{"compound": "RbCrSe₂O₈", "space_group": "P-3", "method": "CHGNet 0.3.0 (machine-learned potential)", "unit cell volume [Å³]": 193.1, "number of formula units Z": 1}
{"compound": "LaSeCl", "space_group": "Pmmn", "method": "rVV10", "unit cell volume [Å³]": 180.9, "number of atoms in the cell": 6}
{"compound": "LaScO₃", "space_group": "P6₃/mmc", "method": "MACE-MPA-0 (machine-learned potential)", "unit cell volume (Z = 2) [Å³]": 152.4}
{"compound": "K₂SI₃Br₃", "space_group": "Fmm2", "method": "PET-OMat-S (machine-learned potential)", "unit cell volume [Å³]": 1321, "number of formula units Z": 4}